crystal & symmetry & theory & result \\
\hline
CuZr & Cmcm & PET-OMat-S (machine-learned potential) & conventional cell volume (8 atoms) 140.0 Å³ \\
AgGa$_6$Sn & Amm2, No. 38 & MACE-MPA-0 (machine-learned potential) & conventional cell volume 959.0 Å³; number of formula units Z 6 \\
ZnCd3As4P4 & P1 & HSE & conventional cell volume 275.3 Å³; number of atoms in the cell 12 \\
Cs$_2$SrTe$_2$ & Ibam, No. 72 & r²SCAN & conventional cell volume (20 atoms) 1092 Å³ \\
double perovskite NaLa$_2$TaO$_6$ & - & GGA-PBEsol & conventional cell volume (Z = 2) 274.0 Å³ \\
Mn$_2$ZrTe$_4$ & P2$_1$/m, No. 11 & r²SCAN+rVV10 & conventional cell volume 367.1 Å³; number of atoms in the cell 14 \\
HfTaCSi & P4/mmm, No. 123 & GGA-PBE & conventional cell volume (4 atoms) 59.98 Å³; volume per atom 15.00 Å³ \\
ordered InSi$_{0.5}$Ge$_{0.5}$S$_3$ & Cm, No. 8 & MACE-MPA-0+D3(BJ) (machine-learned potential) & conventional cell volume 450.7 Å³; number of atoms in the cell 20; volume per atom 22.54 Å³ \\
Zr$_2$HfS$_2$Se$_4$ & P3m1, No. 156 & LDA & conventional cell volume (9 atoms) 204.1 Å³ \\
Ba$_2$Cu$_2$HfS$_5$ & C2/m, No. 12 & GGA-PBEsol & conventional cell volume (20 atoms) 424.7 Å³ \\
NbBSi$_2$ & R3m, No. 160 & GGA-PBE & conventional cell volume (hexagonal axes) 167.3 Å³; number of formula units Z 3; volume per atom 13.94 Å³ \\
Sc$_2$MgZrAs$_4$ & R3m, No. 160 & r²SCAN & conventional cell volume (hexagonal axes) 497.8 Å³; number of atoms in the cell 24; volume per atom 20.74 Å³ \\